Crystal & Symmetry & Case & Theory & Remark & Result \\
\hline
AsSe₂ & P2₁ & temperature: 600, bands: hse06, carriers: holes, doping: 19 & strained cells' stresses (r2SCAN+rVV10) & - & longitudinal elastic stiffness given to AMSET 33 GPa \\
Ba2Pd3CuGa4 & P-4m2 & - & DFT-r2SCAN & - & ε′(633 nm) -11; imaginary part of the dielectric constant at a wavelength of 633 nm 15 \\
MgAl₅ & Amm2 & - & DFT-r2SCAN & - & unscreened free-carrier plasma energy ħω_p 9.95 eV; minimum unscreened ħω_p over polarizations 9.43 eV; energy of the lowest-lying plasmon 15.10 eV; plasmonic quality factor −ε1/ε2 at 633 nm 2.9; solar energy absorption of an opaque layer 8 %; fraction of daylight transmitted by a 10-nm-thick film 9 % \\
CrF₂ & P4₂/mnm & temperature: 300 & Boltzmann equation in the hybrid HSE06 & without scattering by spins & HSE06-BTE ⟨κl⟩ at 300 K 7.44 W/m·K; HSE06-BTE phonon thermal conductivity at 300 K, minimised over all directions 2.39 W/m·K; ratio of largest to smallest principal lattice thermal conductivity at 300 K from the phonon Boltzmann equation at the HSE06 level 7.34 \\
kieserite-type ZnSeO₄·H₂O & - & - & DFT-r2SCAN & - & magnitude of CQ(H) 0.215 MHz; highest NQR transition frequency for H 0.165 MHz; electric field gradient Vzz at Se -2.08 ×10²¹ V/m²; (Vxx − Vyy)/Vzz at the Se site 0.78 \\
NaSn2As2 & R-3m & - & r2SCAN+rVV10 & - & L* value 71; redness (a*) -2; b* (CIELAB color) 0.00; CIELAB chroma 2 \\
Ca₂Pd₇Al₁₂ & P-6 & - & DFT-r2SCAN & - & absorptive part of the interband relative permittivity at 3 eV 14; absorptive part of the interband relative permittivity at 5 eV 5.9 \\
Ba₂OSe & Pmn2₁ & - & r2SCAN+rVV10 & - & average Bader volume of Ba 27.2 Å^3; average Bader volume of O 19.8 Å^3; average Bader volume of Se 40.0 Å^3 \\
EuB₂O₄ & Pbcn & - & DFT-r2SCAN & - & electron effective mass for density of states calculations 0.32 m0; effective conduction band density of states (300 K) 4.5e+18 per cm³; CB1–CB2 separation within the CBM spin channel 0.73 eV; energy offset to the CBM of the other spin channel 0.21 eV; density of states effective mass of holes 37 m0; effective density of states in the valence band at 300 K 5.6e+21 per cm³ \\
Sr₂Pd₃Zn₄Ga & P-4m2 & - & DFT-r2SCAN & - & reflectivity at 450 nm 60 %; reflectivity at 550 nm 71 %; reflectivity at 633 nm 74 %; reflectivity at 650 nm 73 % \\
RaCrS₂ & P4/nmm & - & r2SCAN+rVV10 & - & calculated energy gap 0.00 eV \\
Bi12VO20 & I23 & at 300 K & r2SCAN+U & - & phonon frequency at 50% of cumulative κ_lat (grain size 100 nm) 27 cm⁻¹; phonon frequency at 90% of cumulative κ_lat (grain size 100 nm) 218 cm⁻¹ \\
crystalline CrW gate electrode on amorphous Al₂O₃ & - & - & DFT-r2SCAN & a learned potential made the glass; this method failed its lab check & effective workfunction Φ_eff 4.077 eV \\
ordered Zn₀.₅Hg₀.₅SnO₃ & R3 & in the ZnHgPb₂O₆ lattice & DFT-HSE06 & - & calculated direct gap Eg,dir 1.378 eV \\
Hf6PtAs2 & P-62m & - & DFT-r2SCAN & - & unscreened free-carrier plasma energy ħω_p 3.59 eV; minimum unscreened ħω_p over polarizations 2.05 eV; energy of the lowest-lying plasmon 19.02 eV; solar energy absorption of an opaque layer 44 %; fraction of daylight transmitted by a 10-nm-thick film 21 %; hyperbolic bandwidth 0.00 eV \\
AuSn(10-10) on SiSe₂(010), fit 3 & - & - & r2SCAN+rVV10 & - & minimum interfacial distance 3.10 Å; interface dipole potential 0.286 eV \\
ordered AlSb₀.₆As₀.₄ & Cm & - & DFT-PBEsol & - & lowest optical-branch frequency at the BZ center (negative for an imaginary mode) 56.32 cm⁻¹ \\
BiTeCl & P6₃mc & - & r2SCAN+rVV10 & - & mean energy of the filled tellurium 5p states measured from the valence band edge -1.71 eV; Cl 3p electron count per atom (filled states) 5.5; mean energy of the filled chlorine 3p states measured from the valence band edge -2.83 eV \\
Mg₃Fe₄V₆O₂₄ & P-1 & - & r2SCAN+U & - & mean net atomic charge of Mg from Bader analysis 1.78 e; mean net atomic charge of Fe from Bader analysis 2.00 e; mean net atomic charge of V from Bader analysis 2.31 e; mean net atomic charge of O from Bader analysis -1.13 e \\
Sr₃Cr₂Ge₃O₁₂ garnet & - & at a temperature of 600 K & r2SCAN+U & - & median mean free path Λ of thermal energy carriers 41 nm; median phonon group velocity (heat-carrying modes) 3.5 km/s; median phonon lifetime (heat-carrying modes) 11 ps \\
C₄H₈N₆ & P2₁/c & - & r2SCAN+rVV10 & - & formation energy relative to the convex hull 265 meV atom⁻¹; cohesive energy of the solid 4.33 eV atom⁻¹; ρ 1.48 g/cm³ \\
BaZrGe₃O₉(10-10) & P-6c2 & - & DFT-r2SCAN & may be polar & surface energy 1.28 J m-2 \\
LaAg₂Au₂ & I4/mmm & - & DFT-r2SCAN & - & formation energy per atom -0.48 eV atom⁻¹ \\
ordered Pt₂Al₂.₅In₀.₅ & Cm & - & DFT-HSE06 & - & near-Fermi-level density of states (DOS, window half-width ≈ 0.2 eV) 0.152 states/eV per atom \\
RbAg₂BiCl₆ & R3 & - & r2SCAN shifted to the HSE06 gap with spin–orbit coupling & - & refractive index in the long-wavelength limit 1.95; high-frequency dielectric constant 3.82; optical constant n at 589 nm 2.03; static electronic birefringence 0.021; optical anisotropy Δn (589 nm) 0.029; V-number 14 \\
KAgSO₄ & P31c & - & DFT-r2SCAN & - & O 2p electron count per atom (filled states) 4.9; mean energy of the filled oxygen 2p states measured from the valence band edge -3.51 eV \\
TlVAsO₆ & C2 & - & DFT-r2SCAN & - & formation energy per atom -1.62 eV atom⁻¹ \\
MnTh₂N₃ & Immm & - & DFT-r2SCAN & - & ferromagnetic stabilization energy relative to the lowest competing magnetic order -75 meV per magnetic atom \\
ScRhPt₂ & P4/mmm & - & SevenNet-0 (machine-learned potential) & - & lowest optical-branch frequency at the BZ center (negative for an imaginary mode) 60.23 cm⁻¹ \\
Ga₂SiSe & I-42d & [100], [001] shear strain component = +4.5% & r2SCAN+D3(BJ) & - & 50th-percentile optical transition energy 3.920 eV \\
froodite (PdBi₂) & - & - & PBEsol with spin–orbit coupling & - & intrinsic resistivity at 300 K 44.0 μΩ cm \\
ScNi2Al5 & I4/mmm & - & DFT-r2SCAN & - & electric field gradient Vzz at Sc 0.23 ×10²¹ V/m²; (Vxx − Vyy)/Vzz at the Sc site 0.00; magnitude of CQ(Sc) 1.22 MHz; highest NQR transition frequency for Sc 0.262 MHz; electric field gradient Vzz at Ni -1.29 ×10²¹ V/m²; (Vxx − Vyy)/Vzz at the Ni site 0.00 \\